DFT results

When NbCoPdSi2 (space group I-4m2, No. 119) is calculated with r²SCAN+SOC (remark: another spin order may be lower), the total magnetic moment is 1.20 μB/formula unit.
We ran HSE06+D3(BJ) on V2MoS5Te (space group P3m1, No. 156) (remark: another spin order may be lower) and found that its total spin moment is 2.06 μB per formula unit.
We ran DFT-r2SCAN on Mg36CoIr17 (space group P4/mmm, No. 123) and found that its net magnetic moment is 0.00 μB/formula unit.
We ran DFT-r2SCAN on Li2MgTi3Sb2Te3 (space group P63mc, No. 186) and found that its total spin moment is 0.00 μB/formula unit.
When CuZn2AlTe4 (space group I-4, No. 82) is calculated with DFT-r2SCAN, the total spin moment per formula unit is 0.00 μB.
We ran DFT-r2SCAN on WRh5 (space group Cmmm, No. 65) and found that its magnetic moment per formula unit is 0.00 μB.
When Mg3ZnSe4 (space group P-43m, No. 215) is calculated with DFT-HSE06, the total spin moment is 0.00 μB/formula unit.
We ran DFT-r2SCAN on Ta3Fe8In (space group P3m1, No. 156) and found that its total magnetic moment per formula unit is 16.16 μB.